Computed values

With PBEsol, we obtain for Bi2In2Sn (space group C2/m, no. 12) (+1% (100) biaxial strain, out-of-plane dimension fixed) a lowest ω_opt(Γ) (< 0 if imaginary) of 20.20 cm⁻¹. Calculations on AgCs3K2Sb2 (space group R-3m, no. 166) with PBEsol yield a lowest ω_opt(Γ) (< 0 if imaginary) of 34.50 cm⁻¹, an average high-frequency dielectric constant of 7.243 and a n_∞ (orientational average) of 2.691. Calculations on NiCuAg3 (space group Cm) (at 16 GPa) with PBEsol yield a lowest ω_opt(Γ) (< 0 if imaginary) of 132.2 cm⁻¹. With PBEsol+D3, we obtain for wurtzite CdSe (space group P63mc) a lowest ω_opt(Γ) (< 0 if imaginary) of 29.91 cm⁻¹. Calculations on V2WIn (space group P4/mmm) with HSE06 (remark: doubtful: a missing or small moment may come from starting with too little spin, or none) yield a lowest ω_opt(Γ) (< 0 if imaginary) of 119.4 cm⁻¹. Calculations on Na4P2Ra (space group R-3m, no. 166) (under uniaxial strain of -3% in the [1-100] direction) with PBEsol yield a lowest ω_opt(Γ) (< 0 if imaginary) of 52.65 cm⁻¹. Calculations on Ag2ZnGa (space group I-4m2) with MACE-MPA-0 (machine-learned potential) yield a lowest ω_opt(Γ) (< 0 if imaginary) of 72.58 cm⁻¹. With r²SCAN, we obtain for CuAu-ordered GaAlN2 (space group P-4m2) (+1.12% shear strain between [100] and [001]) a lowest ω_opt(Γ) (< 0 if imaginary) of 261.7 cm⁻¹, a direction-averaged lattice contribution to the thermal conductivity at 300 K of 146.2 W m⁻¹ K⁻¹, a lattice thermal conductivity perpendicular to the c axis at 300 K of 159.4 W m⁻¹ K⁻¹, a lattice thermal conductivity κ_L along c at 300 K of 120.0 W m⁻¹ K⁻¹ and an average κ_L at 300 K (isotopically pure) of 156.6 W m⁻¹ K⁻¹. With PBEsol, we obtain for CaMgIn (space group P4/nmm) (at 4 GPa) a lowest ω_opt(Γ) (< 0 if imaginary) of 75.90 cm⁻¹. With SevenNet-0 (machine-learned potential), we obtain for gallium orthoniobate (GaNbO4) (space group F-43m, no. 216) a lowest ω_opt(Γ) (< 0 if imaginary) of 44.67 cm⁻¹. Calculations on W2TaAl3 (space group Cmmm) with optB88-vdW yield a lowest ω_opt(Γ) (< 0 if imaginary) of 66.35 cm⁻¹. Calculations on NiAg3In2 (space group P-3m1) with PBEsol yield a lowest ω_opt(Γ) (< 0 if imaginary) of 50.77 cm⁻¹. Calculations on ordered LaTe0.25Se0.75At (space group Cm, no. 8) with rVV10 yield a lowest ω_opt(Γ) (< 0 if imaginary) of 34.51 cm⁻¹. With r²SCAN, we obtain for K2SnCl2I4 (space group C2/m) a lowest ω_opt(Γ) (< 0 if imaginary) of -28.52 cm⁻¹. With r2SCAN+D3(BJ), we obtain for Bi2Sb2SSeTe4 (space group Cm) (-1% uniaxial strain along [001]) a lowest ω_opt(Γ) (< 0 if imaginary) of 33.14 cm⁻¹. With PBEsol, we obtain for As5BGa4 (space group I-4m2, no. 119) a lowest ω_opt(Γ) (< 0 if imaginary) of 59.10 cm⁻¹. With PBEsol, we obtain for RuRhAlSi (space group F-43m) a lowest ω_opt(Γ) (< 0 if imaginary) of 213.3 cm⁻¹. With r²SCAN, we obtain for As2BaCu2 (space group P4/nmm, no. 129) ([001], [100] shear strain component = +2.4%) a lowest ω_opt(Γ) (< 0 if imaginary) of 56.49 cm⁻¹. Calculations on Be2Cd3S4Se (space group R3m, no. 160) with r²SCAN yield a lowest ω_opt(Γ) (< 0 if imaginary) of 22.06 cm⁻¹. With HSE06+D3, we obtain for chlorine azide (N3Cl) (space group Cmc21, no. 36) (at p = 2 GPa) a lowest ω_opt(Γ) (< 0 if imaginary) of 75.15 cm⁻¹. Calculations on HfVCN (space group P-6m2) with PET-MAD-S 1.6 (machine-learned potential) yield a lowest ω_opt(Γ) (< 0 if imaginary) of 83.07 cm⁻¹. Calculations on InS3Si (space group P-31m, no. 162) with rVV10 yield a lowest ω_opt(Γ) (< 0 if imaginary) of 44.62 cm⁻¹. Calculations on ordered AuAlSe1.5Te0.5 (space group C2, no. 5) (at p = 6 GPa) with r2SCAN+D3(BJ) yield a lowest ω_opt(Γ) (< 0 if imaginary) of 46.04 cm⁻¹, an average high-frequency dielectric constant of 9.774 and a n_∞ (orientational average) of 3.126. Calculations on calcium dioxide (CaO2) (space group C2/c, no. 15) with PBEsol yield a lowest ω_opt(Γ) (< 0 if imaginary) of 167.1 cm⁻¹, a direction-averaged lattice contribution to the thermal conductivity at 300 K of 12.25 W m⁻¹ K⁻¹ and an average κ_L at 300 K (isotopically pure) of 12.43 W m⁻¹ K⁻¹. With PBEsol, we obtain for zinc tantalate (ZnTa2O6) (space group P42/mnm, no. 136) a lowest ω_opt(Γ) (< 0 if imaginary) of 33.80 cm⁻¹. Calculations on AlCuMg (space group Imma, no. 74) (at p = 10 GPa) with EAM (force field) yield a lowest ω_opt(Γ) (< 0 if imaginary) of 75.31 cm⁻¹. Calculations on cubic AlPt3 (ε_biax = -1.2% in the (001) plane) with MEAM (force field) yield a lowest ω_opt(Γ) (< 0 if imaginary) of 126.1 cm⁻¹. Calculations on CoGe2IrLa (space group I-4m2, no. 119) with vdW-DF2 yield a lowest ω_opt(Γ) (< 0 if imaginary) of 79.16 cm⁻¹. Calculations on InCl2Br (space group C2/m) with r2SCAN+D3(BJ) yield a lowest ω_opt(Γ) (< 0 if imaginary) of 56.59 cm⁻¹. Calculations on FeGaLa2O6 (space group R-3, no. 148) with r²SCAN (remark: not the ground state) yield a lowest ω_opt(Γ) (< 0 if imaginary) of 24.59 cm⁻¹. Calculations on Mn4RhAu3 (space group I4/mmm) with PBEsol (remark: not the ground state) yield a lowest ω_opt(Γ) (< 0 if imaginary) of -37.62 cm⁻¹. Calculations on In6AlSb7 (space group R3) with SevenNet-0+D3(BJ) (machine-learned potential) yield a lowest ω_opt(Γ) (< 0 if imaginary) of 41.21 cm⁻¹.